Within MACE-MPA-0 (machine-learned potential), cubic O1 S1 Sn1 (P213) is found to have a unit cell volume (Z = 4) of 191.6 Å³.
lead-tin yellow type I (Pb2SnO4) (P42/mbc) was studied in r2SCAN, where its unit cell volume (Z = 4) equals 492.2 Å³.
orthorhombic Mg2 O3 Y1 (Immm) was studied in r2SCAN, where its unit cell volume (12 atoms) equals 135.1 Å³.
Fe2Sb (P4/nmm) was studied in r2SCAN, where its unit cell volume equals 97.54 Å³ and its number of atoms in the cell equals 6.